DFT results

According to DFT (r2SCAN), TaSn2 (space group Fddd) (remark: metallic, and in good metals electrons carry most of the heat) has an electronic contribution to the thermal conductivity (WF law, PBEsol, 300 K) of 14 W/(m·K), a bulk modulus divided by modulus of rigidity of 2.11, a longitudinal wave velocity of 4.19 km s⁻¹, a transverse acoustic velocity of 2.26 km s⁻¹, an average sound velocity of 2.52 km s⁻¹, a Debye characteristic temperature of 267 K and a minimal lattice thermal conductivity (k_min) of 0.61 W/(m·K). According to r2SCAN+rVV10, La8As4PS3 (space group R-3m) (remark: metallic, and in good metals electrons carry most of the heat) has an electronic thermal conductivity at 300 K from the Wiedemann–Franz law (r2SCAN) of 34 W/(m·K), a bulk modulus divided by modulus of rigidity of 1.70, a longitudinal wave velocity of 4.90 km s⁻¹, a transverse acoustic velocity of 2.81 km s⁻¹, an average sound velocity of 3.12 km s⁻¹, a Debye characteristic temperature of 308 K and a minimal lattice thermal conductivity (k_min) of 0.64 W/(m·K). According to DFT (r2SCAN), BaPd3Zn2 (space group P6/mmm) (remark: metallic, and in good metals electrons carry most of the heat) has an electronic thermal conductivity from the Wiedemann–Franz law at 300 K of 74 W/(m·K), a bulk modulus divided by modulus of rigidity of 2.19, a longitudinal wave velocity of 4.27 km s⁻¹, a transverse acoustic velocity of 2.28 km s⁻¹, an average sound velocity of 2.55 km s⁻¹, a Debye characteristic temperature of 284 K and a minimal lattice thermal conductivity (k_min) of 0.69 W/(m·K). At the DFT (r2SCAN) level, Pd2AgZn (space group P4/mmm) (remark: metallic, and in good metals electrons carry most of the heat) shows an electronic thermal conductivity from the Wiedemann–Franz law at 300 K of 260 W/(m·K), a bulk modulus divided by modulus of rigidity of 3.09, a longitudinal wave velocity of 4.41 km s⁻¹, a transverse acoustic velocity of 2.10 km s⁻¹, an average sound velocity of 2.36 km s⁻¹, a Debye characteristic temperature of 285 K and a minimal lattice thermal conductivity (k_min) of 0.79 W/(m·K). According to DFT (r2SCAN), tetragonal Y2NiIrB2N2 (space group P-4m2, #115) (remark: metallic, and in good metals electrons carry most of the heat) has an electronic thermal conductivity from the Wiedemann–Franz law at 300 K of 25 W/(m·K), a bulk modulus divided by modulus of rigidity of 1.86, a longitudinal wave velocity of 6.60 km s⁻¹, a transverse acoustic velocity of 3.69 km s⁻¹, an average sound velocity of 4.11 km s⁻¹, a Debye characteristic temperature of 534 K and a minimal lattice thermal conductivity (k_min) of 1.5 W/(m·K). At the DFT (r2SCAN) level, tetragonal CaRh4P3 (space group P4/mmm, #123) (remark: metallic, and in good metals electrons carry most of the heat) shows an electronic thermal conductivity from the Wiedemann–Franz law at 300 K of 35 W/(m·K), a bulk modulus divided by modulus of rigidity of 1.91, a longitudinal wave velocity of 6.13 km s⁻¹, a transverse acoustic velocity of 3.40 km s⁻¹, an average sound velocity of 3.79 km s⁻¹, a Debye characteristic temperature of 458 K and a minimal lattice thermal conductivity (k_min) of 1.2 W/(m·K). According to DFT (r2SCAN), orthorhombic Ti6Ge5 (space group Ibam, #72) (evaluated at temperature T = 300 K) (remark: metallic, and in good metals electrons carry most of the heat; the lattice part leaves out scattering by electrons, so may be too high) has an electronic thermal conductivity from the Wiedemann–Franz law at 300 K of 4.2 W/(m·K), a lattice thermal conductivity along the a axis of 6.5 W/(m·K), a κL along b of 4.8 W/(m·K) and a lattice thermal conductivity κl in the c direction of 6.5 W/(m·K). At the DFT (r2SCAN) level, tetragonal LaMgZn2In (space group I-4m2, #119) (remark: metallic, and in good metals electrons carry most of the heat) shows an electronic thermal conductivity from the Wiedemann–Franz law at 300 K of 34 W/(m·K), a bulk modulus divided by modulus of rigidity of 1.50, a longitudinal wave velocity of 4.44 km s⁻¹, a transverse acoustic velocity of 2.64 km s⁻¹, an average sound velocity of 2.92 km s⁻¹, a Debye characteristic temperature of 308 K and a minimal lattice thermal conductivity (k_min) of 0.68 W/(m·K). According to DFT (r2SCAN), orthorhombic Ti2ZnAl3 (space group Cmmm, #65) (remark: metallic, and in good metals electrons carry most of the heat) has an electronic thermal conductivity from the Wiedemann–Franz law at 300 K of 50 W/(m·K), a bulk modulus divided by modulus of rigidity of 1.34, a longitudinal wave velocity of 7.34 km s⁻¹, a transverse acoustic velocity of 4.49 km s⁻¹, an average sound velocity of 4.96 km s⁻¹, a Debye characteristic temperature of 592 K and a minimal lattice thermal conductivity (k_min) of 1.5 W/(m·K). At the DFT (r2SCAN) level, Ti4RhPd (space group P4/mmm) (remark: metallic, and in good metals electrons carry most of the heat) shows an electronic thermal conductivity from the Wiedemann–Franz law at 300 K of 32 W/(m·K), a bulk modulus divided by modulus of rigidity of 2.29, a longitudinal wave velocity of 5.99 km s⁻¹, a transverse acoustic velocity of 3.15 km s⁻¹, an average sound velocity of 3.52 km s⁻¹, a Debye characteristic temperature of 420 K and a minimal lattice thermal conductivity (k_min) of 1.1 W/(m·K). According to DFT (r2SCAN), cubic Fe13Ge3 (space group Pm-3m, #221) (evaluated at temperature T = 300 K) (remark: metallic, and in good metals electrons carry most of the heat; the lattice part leaves out scattering by electrons, so may be too high) has an electronic contribution to the thermal conductivity (WF law, PBEsol, 300 K) of 24 W/(m·K), a phononic part of the thermal conductivity of 7.1 W/(m·K), an isotopically pure lattice thermal conductivity of 7.2 W/(m·K), a κL at 100 nm grain size of 6.1 W/(m·K), a lattice thermal diffusivity (D_lat) of 2.2 mm²/s, a volumetric heat capacity at constant volume of 3.16 MJ/(m³ K) and a mode-heat-capacity-weighted average anharmonic linewidth as a percentage of frequency of 1.7. According to DFT (r2SCAN), cubic MgPt3 (space group Pm-3m, #221) (remark: metallic, and in good metals electrons carry most of the heat) has an electronic thermal conductivity from the Wiedemann–Franz law at 300 K of 56 W/(m·K), a bulk modulus divided by modulus of rigidity of 2.39, a longitudinal wave velocity of 4.38 km s⁻¹, a transverse acoustic velocity of 2.27 km s⁻¹, an average sound velocity of 2.54 km s⁻¹, a Debye characteristic temperature of 305 K and a minimal lattice thermal conductivity (k_min) of 0.81 W/(m·K). At the r2SCAN+rVV10 level, trigonal La2Ir (space group P-3m1, #164) (remark: metallic, and in good metals electrons carry most of the heat) shows an electronic thermal conductivity at 300 K from the Wiedemann–Franz law (r2SCAN) of 23 W/(m·K), a bulk modulus divided by modulus of rigidity of 2.44, a longitudinal wave velocity of 2.36 km s⁻¹, a transverse acoustic velocity of 1.22 km s⁻¹, an average sound velocity of 1.36 km s⁻¹, a Debye characteristic temperature of 125 K and a minimal lattice thermal conductivity (k_min) of 0.25 W/(m·K). At the DFT (r2SCAN) level, C54 TiGe2 (space group Fddd) (remark: metallic, and in good metals electrons carry most of the heat) shows an electronic thermal conductivity from the Wiedemann–Franz law at 300 K of 52 W/(m·K), a bulk modulus divided by modulus of rigidity of 1.33, a longitudinal wave velocity of 6.01 km s⁻¹, a transverse acoustic velocity of 3.68 km s⁻¹, an average sound velocity of 4.07 km s⁻¹, a Debye characteristic temperature of 482 K and a minimal lattice thermal conductivity (k_min) of 1.2 W/(m·K). According to DFT (r2SCAN), Ag5Al3 (space group C2/m) (remark: metallic, and in good metals electrons carry most of the heat) has an electronic thermal conductivity from the Wiedemann–Franz law at 300 K of 98 W/(m·K), a bulk modulus divided by modulus of rigidity of 3.22, a longitudinal wave velocity of 4.38 km s⁻¹, a transverse acoustic velocity of 2.05 km s⁻¹, an average sound velocity of 2.31 km s⁻¹, a Debye characteristic temperature of 270 K and a minimal lattice thermal conductivity (k_min) of 0.73 W/(m·K). According to DFT (r2SCAN), MoRh6Sn (space group P4/mmm) (remark: metallic, and in good metals electrons carry most of the heat) has an electronic thermal conductivity from the Wiedemann–Franz law at 300 K of 43 W/(m·K), a bulk modulus divided by modulus of rigidity of 1.93, a longitudinal wave velocity of 5.98 km s⁻¹, a transverse acoustic velocity of 3.31 km s⁻¹, an average sound velocity of 3.69 km s⁻¹, a Debye characteristic temperature of 450 K and a minimal lattice thermal conductivity (k_min) of 1.2 W/(m·K). At the DFT (r2SCAN) level, Ti2Rh6B (space group Fm-3m) (remark: metallic, and in good metals electrons carry most of the heat) shows an electronic thermal conductivity from the Wiedemann–Franz law at 300 K of 42 W/(m·K), a bulk modulus divided by modulus of rigidity of 2.08, a longitudinal wave velocity of 6.42 km s⁻¹, a transverse acoustic velocity of 3.48 km s⁻¹, an average sound velocity of 3.88 km s⁻¹, a Debye characteristic temperature of 487 K and a minimal lattice thermal conductivity (k_min) of 1.3 W/(m·K). According to DFT (r2SCAN), Sc2RuIn (space group P4/mmm) (remark: metallic, and in good metals electrons carry most of the heat) has an electronic thermal conductivity from the Wiedemann–Franz law at 300 K of 54 W/(m·K), a bulk modulus divided by modulus of rigidity of 1.84, a longitudinal wave velocity of 5.15 km s⁻¹, a transverse acoustic velocity of 2.89 km s⁻¹, an average sound velocity of 3.22 km s⁻¹, a Debye characteristic temperature of 357 K and a minimal lattice thermal conductivity (k_min) of 0.84 W/(m·K). According to r2SCAN+rVV10, rhombohedral LaYSbTe (space group R3m, #160) (remark: metallic, and in good metals electrons carry most of the heat) has an electronic thermal conductivity at 300 K from the Wiedemann–Franz law (r2SCAN) of 33 W/(m·K), a bulk modulus divided by modulus of rigidity of 1.81, a longitudinal wave velocity of 4.16 km s⁻¹, a transverse acoustic velocity of 2.35 km s⁻¹, an average sound velocity of 2.61 km s⁻¹, a Debye characteristic temperature of 246 K and a minimal lattice thermal conductivity (k_min) of 0.49 W/(m·K). At the DFT (r2SCAN) level, HfCuAuIn (space group F-43m) (remark: metallic, and in good metals electrons carry most of the heat) shows an electronic thermal conductivity from the Wiedemann–Franz law at 300 K of 33 W/(m·K), a bulk modulus divided by modulus of rigidity of 4.05, a longitudinal wave velocity of 3.80 km s⁻¹, a transverse acoustic velocity of 1.64 km s⁻¹, an average sound velocity of 1.85 km s⁻¹, a Debye characteristic temperature of 211 K and a minimal lattice thermal conductivity (k_min) of 0.58 W/(m·K). At the DFT (r2SCAN) level, tetragonal TaPdZn2 (space group P4/mmm, #123) (remark: metallic, and in good metals electrons carry most of the heat) shows an electronic thermal conductivity from the Wiedemann–Franz law at 300 K of 50 W/(m·K), a bulk modulus divided by modulus of rigidity of 2.99, a longitudinal wave velocity of 4.52 km s⁻¹, a transverse acoustic velocity of 2.17 km s⁻¹, an average sound velocity of 2.44 km s⁻¹, a Debye characteristic temperature of 296 K and a minimal lattice thermal conductivity (k_min) of 0.82 W/(m·K). At the DFT (r2SCAN) level, trigonal TbAl2Si2 (space group P-3m1, #164) (remark: metallic, and in good metals electrons carry most of the heat) shows an electronic thermal conductivity from the Wiedemann–Franz law at 300 K of 48 W/(m·K), a bulk modulus divided by modulus of rigidity of 1.80, a longitudinal wave velocity of 5.74 km s⁻¹, a transverse acoustic velocity of 3.24 km s⁻¹, an average sound velocity of 3.61 km s⁻¹, a Debye characteristic temperature of 396 K and a minimal lattice thermal conductivity (k_min) of 0.92 W/(m·K). According to DFT (r2SCAN), tetragonal Ti3InAl2 (space group P4/mmm, #123) (remark: metallic, and in good metals electrons carry most of the heat) has an electronic thermal conductivity from the Wiedemann–Franz law at 300 K of 43 W/(m·K), a bulk modulus divided by modulus of rigidity of 1.59, a longitudinal wave velocity of 6.48 km s⁻¹, a transverse acoustic velocity of 3.79 km s⁻¹, an average sound velocity of 4.20 km s⁻¹, a Debye characteristic temperature of 486 K and a minimal lattice thermal conductivity (k_min) of 1.2 W/(m·K). At the DFT (r2SCAN) level, orthorhombic Y3As2Se (space group Immm, #71) (remark: metallic, and in good metals electrons carry most of the heat) shows an electronic thermal conductivity from the Wiedemann–Franz law at 300 K of 43 W/(m·K), a bulk modulus divided by modulus of rigidity of 1.47, a longitudinal wave velocity of 5.30 km s⁻¹, a transverse acoustic velocity of 3.17 km s⁻¹, an average sound velocity of 3.51 km s⁻¹, a Debye characteristic temperature of 360 K and a minimal lattice thermal conductivity (k_min) of 0.77 W/(m·K). According to DFT (r2SCAN), L12 Mg3In (space group Pm-3m) (remark: metallic, and in good metals electrons carry most of the heat) has an electronic thermal conductivity from the Wiedemann–Franz law at 300 K of 120 W/(m·K), a bulk modulus divided by modulus of rigidity of 1.88, a longitudinal wave velocity of 4.66 km s⁻¹, a transverse acoustic velocity of 2.60 km s⁻¹, an average sound velocity of 2.90 km s⁻¹, a Debye characteristic temperature of 307 K and a minimal lattice thermal conductivity (k_min) of 0.69 W/(m·K). At the DFT (r2SCAN) level, orthorhombic ordered Ta0.25Nb0.75C (space group Cmmm, #65) (remark: metallic, and in good metals electrons carry most of the heat) shows an electronic thermal conductivity from the Wiedemann–Franz law at 300 K of 30 W/(m·K), a bulk modulus divided by modulus of rigidity of 1.45, a longitudinal wave velocity of 8.07 km s⁻¹, a transverse acoustic velocity of 4.83 km s⁻¹, an average sound velocity of 5.35 km s⁻¹, a Debye characteristic temperature of 711 K and a minimal lattice thermal conductivity (k_min) of 2.0 W/(m·K). At the DFT (r2SCAN) level, hexagonal TiRhGa (space group P63/mmc, #194) (remark: metallic, and in good metals electrons carry most of the heat) shows an electronic thermal conductivity from the Wiedemann–Franz law at 300 K of 29 W/(m·K), a bulk modulus divided by modulus of rigidity of 3.00, a longitudinal wave velocity of 5.52 km s⁻¹, a transverse acoustic velocity of 2.65 km s⁻¹, an average sound velocity of 2.98 km s⁻¹, a Debye characteristic temperature of 363 K and a minimal lattice thermal conductivity (k_min) of 1.0 W/(m·K). According to DFT (r2SCAN), tetragonal Ti2PdPt (space group P4/mmm, #123) (remark: metallic, and in good metals electrons carry most of the heat) has an electronic thermal conductivity from the Wiedemann–Franz law at 300 K of 33 W/(m·K), a bulk modulus divided by modulus of rigidity of 2.39, a longitudinal wave velocity of 5.22 km s⁻¹, a transverse acoustic velocity of 2.70 km s⁻¹, an average sound velocity of 3.03 km s⁻¹, a Debye characteristic temperature of 362 K and a minimal lattice thermal conductivity (k_min) of 0.96 W/(m·K). According to DFT (r2SCAN), orthorhombic Y2PdSi (space group Amm2, #38) (remark: metallic, and in good metals electrons carry most of the heat) has an electronic thermal conductivity from the Wiedemann–Franz law at 300 K of 15 W/(m·K), a bulk modulus divided by modulus of rigidity of 2.20, a longitudinal wave velocity of 4.91 km s⁻¹, a transverse acoustic velocity of 2.61 km s⁻¹, an average sound velocity of 2.92 km s⁻¹, a Debye characteristic temperature of 308 K and a minimal lattice thermal conductivity (k_min) of 0.71 W/(m·K). At the DFT (r2SCAN) level, hexagonal Ba2Zn2GeSi (space group P-6m2, #187) (remark: metallic, and in good metals electrons carry most of the heat) shows an electronic contribution to the thermal conductivity (WF law, PBEsol, 300 K) of 10 W/(m·K), a bulk modulus divided by modulus of rigidity of 1.39, a longitudinal wave velocity of 4.24 km s⁻¹, a transverse acoustic velocity of 2.57 km s⁻¹, an average sound velocity of 2.84 km s⁻¹, a Debye characteristic temperature of 281 K and a minimal lattice thermal conductivity (k_min) of 0.58 W/(m·K). At the DFT (r2SCAN) level, orthorhombic PdPtAgIn (space group Pmmm, #47) (remark: metallic, and in good metals electrons carry most of the heat) shows an electronic thermal conductivity from the Wiedemann–Franz law at 300 K of 82 W/(m·K), a bulk modulus divided by modulus of rigidity of 2.76, a longitudinal wave velocity of 4.19 km s⁻¹, a transverse acoustic velocity of 2.07 km s⁻¹, an average sound velocity of 2.32 km s⁻¹, a Debye characteristic temperature of 271 K and a minimal lattice thermal conductivity (k_min) of 0.71 W/(m·K). At the DFT (r2SCAN) level, hexagonal LaGa2 (space group P6/mmm, #191) (remark: metallic, and in good metals electrons carry most of the heat) shows an electronic thermal conductivity from the Wiedemann–Franz law at 300 K of 14 W/(m·K), a bulk modulus divided by modulus of rigidity of 1.26, a longitudinal wave velocity of 4.83 km s⁻¹, a transverse acoustic velocity of 2.99 km s⁻¹, an average sound velocity of 3.30 km s⁻¹, a Debye characteristic temperature of 341 K and a minimal lattice thermal conductivity (k_min) of 0.72 W/(m·K).